Calculated properties

| formula | symmetry | theory | F_vib(50 K) [meV atom⁻¹] | F_vib(100 K) [meV atom⁻¹] | F_vib(200 K) [meV atom⁻¹] | F_vib(298 K) [meV atom⁻¹] | F_vib(600 K) [meV atom⁻¹] | F_vib(1000 K) [meV atom⁻¹] |
|---|---|---|---|---|---|---|---|---|
| F6Rb2Th | P-62m | r2SCAN | 37 | 34 | 16 | -11 | -137 | -363 |
| Bi2FeInO6 | R3 | r²SCAN+U | 53 | 50 | 37 | 16 | -88 | -283 |
| AlBiS5Sr2 | Cmc21 | r2SCAN | 34 | 30 | 11 | -18 | -150 | -383 |
| O6RhSrTe | P312 | r2SCAN | 69 | 68 | 58 | 42 | -43 | -211 |